Computed values

r2SCAN run on tetragonal Lu2OF4 in P42/m finished: formation energy from the elements = -4.15 eV per atom
r2SCAN run on Bi3RuFe2O9 in C2/m finished: formation energy from the elements = -1.20 eV per atom
r²SCAN+rVV10 run on orthorhombic NbSn2Te6 in Pcc2 finished: formation energy from the elements = -0.31 eV per atom
HSE06 run on Y2Zr2O7 in Fd-3m finished: formation energy from the elements = -3.63 eV per atom; vs observed: Y2Zr2O7 (Fm-3m): formation enthalpy -985.18 kcal/mol (298 K)